- AlTaO4 in Cmmm: r2SCAN cell volume 124.0 Å³, number of atoms in the cell 12
- Gd2 Ge1 Pd4 Si3 in Amm2, orthorhombic: HSE06 unit cell volume 349.5 Å³, number of atoms in the cell 20, volume per atom 17.47 Å³
- Al1 Ca2 Cu3 Ge4 in P4̄m2, tetragonal: r2SCAN volume of the conventional unit cell (Z = 1) 176.4 Å³, volume per atom 17.64 Å³
- Cd2 Pb1 Se4 Zn1 in P1, triclinic: HSE06 unit cell volume (16 atoms) 451.1 Å³